Computed values

Compound, Space group, Theory, Result
copper aluminum tungsten oxide (CuAlW₂O₈), #3, GGA-PBEsol, volume of the conventional unit cell 124.3 Å³; number of formula units Z 1
B2AsP, I-42d, r²SCAN, volume of the conventional unit cell 202.1 Å³; number of formula units Z 4
titanium tin oxide (TiSnO₄), #26, r²SCAN, volume of the conventional unit cell (12 atoms) 149.3 Å³; volume per atom 12.44 Å³
wolframite-type MgWO₄, #13, MS2, cell volume V (12 atoms) 130.6 Å³
AuZn₂Ga intermetallic, #123, r²SCAN, unit cell volume 63.74 Å³; number of formula units Z 1; volume per atom 15.93 Å³
Li3CaCuN2, Imma, r²SCAN, unit cell volume (28 atoms) 356.2 Å³; volume per atom 12.72 Å³
ordered YSc₀.₅Al₀.₂₅In₀.₂₅N₂, #6, GGA-PBE, unit cell volume 207.2 Å³; number of atoms in the cell 16; volume per atom 12.95 Å³
niobium boride (Nb₄B), #63, r²SCAN, conventional cell volume 307.8 Å³; number of formula units Z 4
vanadium tungsten oxide (VW₁₁O₃₃), #1, r²SCAN, unit-cell volume 613.8 Å³; number of atoms in the cell 45
Ga₃NSb₂, #156, GGA-PBEsol, volume of the conventional unit cell 270.8 Å³; number of formula units Z 2
Nb₂WO₇F, #65, r2SCAN+rVV10, cell volume (22 atoms) 260.0 Å³; volume per atom 11.82 Å³
FeIn₁₂ intermetallic, #204, GGA-PBEsol, cell volume V 614.1 Å³; number of formula units Z 2; volume per atom 23.62 Å³
potassium silver zirconium selenide (KAg₃ZrSe₄), #215, HSE, unit cell volume 277.7 Å³; number of atoms in the cell 9
AlB₂N₃, #186, GGA-PBEsol, unit cell volume (12 atoms) 88.72 Å³
Ge₃C₅, #1, MACE-MPA-0 (machine-learned potential), conventional cell volume 95.17 Å³; number of formula units Z 1
C₁₀H₈As₃O₆Ta, #5, rVV10, cell volume 756.3 Å³; number of formula units Z 2
zinc oxide (ZnO₂), #225, r²SCAN, conventional cell volume 116.9 Å³; number of formula units Z 4
silver vanadium iodide (AgVI₃), #148, r²SCAN, cell volume V (hexagonal axes) 1004 Å³; number of atoms in the cell 30
MoCuSi2, Immm, r²SCAN, unit-cell volume (8 atoms) 104.4 Å³
manganese cobalt germanide (MnCo₄Ge₆), #121, r²SCAN, volume of the conventional unit cell (Z = 2) 317.0 Å³; volume per atom 14.41 Å³
La₂PN, #13, r²SCAN, unit cell volume 393.3 Å³; number of atoms in the cell 16
TlPdH₂Cl₈, #2, r2SCAN+rVV10, unit cell volume 275.2 Å³; number of atoms in the cell 12
Mg₂Au₂Ga intermetallic, #12, HSEsol, conventional cell volume (Z = 2) 185.2 Å³
cesium potassium silver fluoride (CsKAg₂F₆), #97, r²SCAN, volume of the conventional unit cell 334.9 Å³; number of formula units Z 2